Crystal; Space group; Case; Functional; Remark; Result
hexagonal NiTe; -; -; DFT-HSE06; -; computed electronic band gap 0.00 eV
CsZrPS5; P-1; -; r2SCAN+rVV10 shifted to the HSE06 gap; -; "refractive index n (λ → ∞) 2.23; ε_inf 4.97; optical constant n at 589 nm 2.37; Δn (long-wavelength limit) 0.165; birefringence value (Δn) at λ = 589 nm 0.233; Abbe's number 10"
BeCu on AlN(0001); -; -; r2SCAN with HSE06 band edges; this method failed its lab check; "Schottky barrier Φn 2.73 eV; Schottky barrier Φp 2.88 eV"
Sr2PtCoSi2; P-4m2; +0.8% biaxial strain in the (001) plane; DFT-PBEsol; -; volume 22.7 Å3/atom
CrSnO4(001); P2_1/c; outermost layer O, subsurface O and CrSn, from the bulk band edges; DFT-HSE06; -; surface electron affinity χ 6.31 eV
Dy2Ru2O7; Fd-3m; at 600 K; DFT-r2SCAN; -; "median free path ℓ of the phonons that carry heat 21 nm; median velocity of the phonons responsible for heat conduction 3.0 km/s; median lifetime of heat-carrying phonons 5.9 ps"
InP0.378Sb0.622; F-43m; random alloy; r2SCAN+rVV10; -; "energy of mixing 33.1 meV atom⁻¹; mixing enthalpy interaction parameter 0.282 eV per shared site; volumetric mass density 5.44 g/cm^3; V/V_Vegard − 1 -0.4 %"
Ru2Zn3; P4_132; -; DFT-r2SCAN; -; "absorptive part of the interband relative permittivity at 0.5 eV 49; absorptive part of the interband relative permittivity at 0.75 eV 38; absorptive part of the interband relative permittivity at 1 eV 29; absorptive part of the interband relative permittivity at 1.25 eV 38; absorptive part of the interband relative permittivity at 1.5 eV 34; absorptive part of the interband relative permittivity at 2 eV 32"
AuInSe2; P4_2/m; at 300 K; r2SCAN+rVV10; -; "phononic part of the thermal conductivity for heat flow along the crystallographic a axis 0.66 W/m-K; lattice thermal conductivity along the b axis 0.66 W/m-K; lattice thermal conductivity along the c axis 1.9 W/m-K"
Sr2Rh4GeSb3; P-4m2; -; DFT-r2SCAN; -; "Rh 4d orbital occupancy per atom 8.6; band center ε_4d − EF of occupied Rh states -2.58 eV; Ge 4s orbital occupancy per atom 1.5; band center ε_4s − EF of occupied Ge states -8.72 eV; Ge 4p orbital occupancy per atom 2.9; band center ε_4p − EF of occupied Ge states -3.15 eV"
MoCo10B3; Fm-3m; -; DFT-r2SCAN; -; "nearest-neighbour Co–B distance 2.06 Å; nearest-neighbour Mo–Co distance 2.37 Å"
Cu2Hg2Ga2TeS5; P1; -; DFT-r2SCAN; -; lowest zone-centre optic mode frequency (negative when imaginary) 31.78 1/cm